Computed values

## CdCl6 in P-1, #2
r²SCAN+rVV10 shifted to the HSE06 gap results
calculated E_onset − E_g: 0.05 eV
direct-transition absorption onset at α = 10 × 10⁴ cm⁻¹: 4.00 eV
direct absorption coefficient at 589 nm: 0.00 per μm
ideal solar cell efficiency for a 0.5 μm thick absorber with direct absorption only: 0.2 %

## C7H5CdN3S2 in P2_1/c, #14
r²SCAN+rVV10 shifted to the HSE06 gap results
RI (λ = 589 nm, ⊥ ab plane): 1.72
refractive index at 589 nm for light polarized along b: 1.82
refractive index at 589 nm for light polarized along a: 2.15

## ZnCaBaSe3 in P2_1/m, #11
HSE results
calculated electronic band gap: 2.78 eV

## TiMn2S6 in P-3m1, #164
r²SCAN+rVV10 results
bulk modulus divided by modulus of rigidity: 1.43
speed of longitudinal sound waves: 4.70 km/s
shear sound velocity: 2.83 km/s
Debye-averaged speed of sound: 3.13 km/s
Debye characteristic temperature: 352 K
κ_L,min: 0.82 W m-1 K-1

## Sc2Pt4ZnSi3 in P-4m2
r²SCAN results
unscreened plasma frequency: 3.95 eV
root mean square (RMS) electron velocity on the Fermi surface: 4.12 ×10⁵ m/s
ρ·λ: 14.7 ×10⁻¹⁶ Ω m²
smallest principal plasma frequency: 3.38 eV
max. plasma freq.: 4.21 eV
electrical resistivity times electron mean free path (ρ·λ) for transport along the best axis: 12.5 ×10⁻¹⁶ Ω m²

## Fe2SrF6 in P-31m, #162
PET-OMat-S (machine-learned potential) results
remark: doubtful: it relaxed to a cell whose proportions differ from the given one's by over 8%
C44: 32.93 GPa
ν (Hill average): 0.352
longitudinal acoustic velocity (polycrystalline average): 4.867 km/s
aggregate shear-wave velocity V_S: 2.329 km/s
Debye temperature from elastic wave velocities: 313.9 K

## niobium diarsenide in C2/m, #12, (2 0 -1) surface, As termination above As and Nb
r²SCAN results
work function φ: 4.99 eV

## NiAsSe in P2_13, #198, (1 1 0) surface, Ni2AsSe termination above 2 As
r²SCAN results
work function φ: 4.84 eV